First-principles data

At the DFT (PBEsol) level, PbSnSe2 (R-3m) shows a volume of the conventional unit cell (hexagonal axes, Z = 3) of 328.3 Å³.
At the DFT (r2SCAN) level, Nb3Ni3B2P (P-62m) shows a volume of the conventional unit cell (9 atoms) of 104.9 Å³.
At the HISS level, TaMoRuPt (Pmmm) shows a volume of the conventional unit cell of 60.27 Å³, a number of formula units Z of 1 and a volume per atom of 15.07 Å³.
According to DFT (PBEsol), spinel GeFe2O4 has a volume of the conventional unit cell of 581.0 Å³ and a number of atoms in the cell of 56.
At the HISS+SOC level, AgSnSb (F-43m) shows a volume of the conventional unit cell (12 atoms) of 313.9 Å³ and a volume per atom of 26.16 Å³.
According to BEEF-vdW, ZrAlGa2 (P4/mmm) has a volume of the conventional unit cell of 69.82 Å³ and a number of atoms in the cell of 4.
According to DFT (LDA), AgInSTe (Cc) has a volume of the conventional unit cell (16 atoms) of 430.8 Å³.
According to PET-MAD-S 1.6 (machine-learned potential), ordered Ta0.5Nb2.5Si (P-4m2) has a volume of the conventional unit cell of 133.5 Å³, a number of atoms in the cell of 8 and a volume per atom of 16.69 Å³.
At the rev-vdW-DF2 level, Cs2Y2S3 (R-3m) shows a volume of the conventional unit cell (hexagonal axes) of 672.4 Å³ and a number of formula units Z of 3.
According to DFT (r2SCAN), BaPdHfS3 (Ama2) has a volume of the conventional unit cell (Z = 4) of 525.8 Å³ and a volume per atom of 21.91 Å³.
At the DFT (r2SCAN) level, TaRh2Cu (Pmmm) shows a volume of the conventional unit cell (Z = 1) of 57.13 Å³ and a volume per atom of 14.28 Å³.
At the r2SCAN+rVV10 level, Ti2Bi (I4/mmm) shows a volume of the conventional unit cell of 244.0 Å³ and a number of formula units Z of 4.